Calculated properties

titanium silicide Ti3Si2 (P4/mbm, tetragonal), neutral nitrogen interstitial (N_i), 30-atom cell / HSE06 / density of states within about 0.4 eV of the Fermi energy 0.445 states/eV per atom